Simulation summary

Formula; Space group; Functional; Result
Tb2CTe; P6_3/mmc; r²SCAN; "volume of the conventional unit cell 181.5 Å³; number of formula units Z 2; volume per atom 22.69 Å³"
TiLi2Se3; Imm2; MACE-MPA-0 (machine-learned potential); "volume of the conventional unit cell 315.0 Å³; number of formula units Z 2"
MnMg3Te4; P-43m; r²SCAN; volume of the conventional unit cell (Z = 1) 266.4 Å³
Mo6B2Ge; P312; r²SCAN; "volume of the conventional unit cell 135.4 Å³; number of formula units Z 1"
Bi2S2ICl; Pm; HSE06+D3(BJ); "volume of the conventional unit cell 175.9 Å³; number of atoms in the cell 6; volume per atom 29.31 Å³"
Fe2BP3O12; P6_3/m; r2SCAN+U; volume of the conventional unit cell (36 atoms) 416.2 Å³
Cu4BaNaKO8; Pmmn; r²SCAN; volume of the conventional unit cell (30 atoms) 464.4 Å³
RuSi; Immm; PBEsol; "volume of the conventional unit cell 105.2 Å³; number of formula units Z 4"
TaNaF6; Fm-3m; r²SCAN; volume of the conventional unit cell (32 atoms) 582.7 Å³
Ir2Mo3; P4/mmm; r²SCAN; "volume of the conventional unit cell 151.0 Å³; number of formula units Z 2; volume per atom 15.10 Å³"
PtTi2; I4/mmm; LDA; volume of the conventional unit cell (6 atoms) 90.65 Å³
Cu9Mn3Sc2Sb7; P-6; r²SCAN; "volume of the conventional unit cell 379.5 Å³; number of formula units Z 1"
Ni2CdBr6; P-31m; LDA; "volume of the conventional unit cell (9 atoms) 208.5 Å³; volume per atom 23.17 Å³"
PtKCsTe2; Cmcm; optB86b-vdW; volume of the conventional unit cell (Z = 4) 723.2 Å³
CuZrSiAs; P4/nmm; r²SCAN; "volume of the conventional unit cell 129.4 Å³; number of atoms in the cell 8; volume per atom 16.17 Å³"
Lu4Na2Si7CP2N16; Cm; r²SCAN; "volume of the conventional unit cell (Z = 2) 751.4 Å³; volume per atom 11.74 Å³"
ZnHg2MgTe4; P-4m2; HSE06; "volume of the conventional unit cell 266.1 Å³; number of formula units Z 1; volume per atom 33.27 Å³"
Mo6ThRb8O24; C2/c; r²SCAN; "volume of the conventional unit cell (Z = 4) 2839 Å³; volume per atom 18.20 Å³"
AlSiO3; P-31m; HSE06; "volume of the conventional unit cell 107.3 Å³; number of atoms in the cell 10"
Sr4S3; P4/mmm; r²SCAN; "volume of the conventional unit cell 2446 Å³; number of formula units Z 11"
Mg3ZnO4; P-43m; rigid-ion Morse (force field); "volume of the conventional unit cell 96.02 Å³; number of atoms in the cell 8; volume per atom 12.00 Å³"
Al2GaYN4; Pmm2; HSE06; volume of the conventional unit cell (Z = 1) 98.20 Å³
chalcopyrite CuGaSe2; I-42d; r2SCAN+rVV10; "volume of the conventional unit cell 344.8 Å³; number of atoms in the cell 16; volume per atom 21.55 Å³"
CoPtGeSi; Pmn21; LDA; "volume of the conventional unit cell 108.9 Å³; number of formula units Z 2; volume per atom 13.61 Å³"